DFT results

C$_{18}$H$_{14}$O$_{2}$S$_{2}$ in P$\bar{1}$, under 4 GPa pressure by HISS → computed band gap 1.14 eV
Ni$_{3}$Rh$_{4}$Si in I4/mmm by r²SCAN → Fermi-level density of states 0.83 per eV per atom
CuMg$_{2}$F$_{6}$ in P4$_{2}$/mnm by HSE → computed band gap 4.51 eV
CsRbSnSe$_{2}$S in C2/m by r2SCAN+rVV10 → mean Bader basin volume V$_{Bader}$ of Cs 40.8 Å³, mean Bader basin volume V$_{Bader}$ of Rb 29.4 Å³, mean Bader basin volume V$_{Bader}$ of Sn 20.4 Å³, mean Bader basin volume V$_{Bader}$ of Se 45.3 Å³, mean Bader basin volume V$_{Bader}$ of S 36.5 Å³
Ge$_{4}$AsTe$_{4}$ in Cm by HSE → computed band gap 0.55 eV
CdZn4Se4Te in Imm2 by vdW-DF-cx → computed direct gap E$_{g}$,dir 0.532 eV
MgCdTe$_{2}$ in P3m1, F$_{Te}$, 1b site (1/3, 2/3, 0.12) by HSE → (+/-) level relative to the valence band maximum 1.76 eV, (+/-) level's depth below the conduction band minimum 0.47 eV
ZnIn4P4S in R3m by r2SCAN+rVV10 → computed band gap 0.98 eV
LiPbCu$_{2}$Cl$_{6}$ in C2 by r2SCAN+U+rVV10 → mean Bader basin volume V$_{Bader}$ of Li 3.7 Å³, mean Bader basin volume V$_{Bader}$ of Pb 23.3 Å³, mean Bader basin volume V$_{Bader}$ of Cu 14.3 Å³, mean Bader basin volume V$_{Bader}$ of Cl 29.7 Å³
KYC$_{8}$O$_{8}$ in P4/mcc by r²SCAN → ratio of bulk modulus to shear modulus 1.51, longitudinal wave speed c$_{L}$ 5.94 km s⁻¹, sound velocity v$_{T}$ (shear mode) 3.52 km s⁻¹, Debye-averaged speed of sound 3.90 km s⁻¹, θ$_{Debye}$ 503 K, minimum lattice contribution to the thermal conductivity 1.4 W m⁻¹ K⁻¹
CsYTeSe in R3m by r²SCAN → E$_{g}$ (r2SCAN, no SOC) 1.83 eV
RuCo$_{4}$NiPt$_{2}$ in R$\bar{3}$m by PBEsol+DMFT → max. long-lived d moment (PM state) 1.644 μB, max. instantaneous d moment 1.917 μB, quasiparticle mass enhancement 5.476
Sr$_{6}$Bi$_{2}$AsN in P2$_{1}$/c by r2SCAN+rVV10 → ratio of bulk modulus to shear modulus 1.83, longitudinal wave speed c$_{L}$ 3.61 km s⁻¹, sound velocity v$_{T}$ (shear mode) 2.03 km s⁻¹, Debye-averaged speed of sound 2.26 km s⁻¹, θ$_{Debye}$ 209 K, minimum lattice contribution to the thermal conductivity 0.41 W m⁻¹ K⁻¹
RbH$_{2}$SBr in Pmma by r2SCAN+rVV10 → conduction-band effective mass along a 0.44 mₑ, electron effective mass along c 0.44 mₑ, electron mass parallel to the b-axis 0.53 mₑ
Ti$_{4}$Rh$_{2}$N in Fd$\bar{3}$m by r²SCAN → interband part of Im ε(ω) at a photon energy of 0.5 eV 64, interband part of Im ε(ω) at a photon energy of 0.75 eV 63, interband part of Im ε(ω) at a photon energy of 1 eV 38, interband part of Im ε(ω) at a photon energy of 1.25 eV 29, interband part of Im ε(ω) at a photon energy of 1.5 eV 27, interband part of Im ε(ω) at a photon energy of 2 eV 19
Ba2LaTaO6 in R-3, holes by r2SCAN+SOC → Seebeck coefficient (1e+18 cm⁻³ doping, 600 K) 851 μV/K, Seebeck coefficient (1e+19 cm⁻³ doping, 600 K) 653 μV/K, Seebeck coefficient (1e+20 cm⁻³ doping, 600 K) 454 μV/K, Seebeck coefficient (1e+21 cm⁻³ doping, 600 K) 258 μV/K